| crystal | symmetry | system | theory | remark | result |
|---|---|---|---|---|---|
| MnCuAu | I4mm | - | r2SCAN meta-GGA | - | bare conduction-electron plasma energy E_p 6.74 eV; lowest unscreened intraband plasma energy over electric-field directions 6.35 eV; lowest volume plasmon energy E_p 10.70 eV; Q_LSP (−ε′/ε″) at 633 nm 0.07; absorptance averaged over the solar spectrum in the opaque limit 38 %; daylight transmission at 10 nm thickness 36 % |
| Ca₄N₂HCl | R-3m, rhombohedral | constrained to the Sr₄N₂HCl lattice | HSE06 hybrid DFT | - | calculated minimum direct band gap 3.177 eV |
| Sc₅Fe₂Cu | I4/mcm, tetragonal | - | r2SCAN + SOC | - | orbital moment μ_L of Cu for spins parallel to the c axis 0.001 Bohr magnetons; copper orbital moment m_orb for S ∥ a 0.002 Bohr magnetons |
| Cs₂AgRhH₆ | P-3m1, trigonal | - | DFT (PBEsol) | - | lowest zone-centre optic mode frequency (negative when imaginary) 13.51 1/cm; average high-frequency dielectric constant 3.974; static refractive index n(0) averaged over directions 1.994; birefringence n_∥ − n_⊥ relative to the optic axis 0.380 |
| orthorhombic antiperovskite Ba₃SiO | - | - | r2SCAN+rVV10 and r2SCAN | - | Fröhlich α (electrons) 0.637; polaron binding energy E_pol (electron) 18 meV; electron polaron mass 0.44 m₀ |
| Sc2TiO5 | Cmcm | - | r2SCAN meta-GGA | - | calculated E_g (direct) 3.73 eV |
| RbNaLi2Te2 | P4mm | - | DFT (PBEsol) | without LO-TO splitting | ω_max(Γ) 349 1/cm |
| ZnInGeAs₃ | Cm, monoclinic | - | r2SCAN + SOC | The undoped crystal's own electrons and holes change the coefficient by 10 μV/K or more up to 10¹⁹ per cm³ at 300 K, up to 10¹⁹ at 600 K and up to 10²⁰ at 900 K, and the second set's often at heavier doping and lower temperature too. Those values, of which some even have their sign reversed, hang on the gap, and on giving electrons and holes the same relaxation time. r2SCAN usually makes a gap too narrow. HSE06 gives these bands a gap of 0.25 eV | intrinsic electron or hole concentration at 300 K 9.3e+17 per cm³; intrinsic electron or hole concentration at 600 K 7.1e+18 per cm³; intrinsic electron or hole concentration at 900 K 2.2e+19 per cm³ |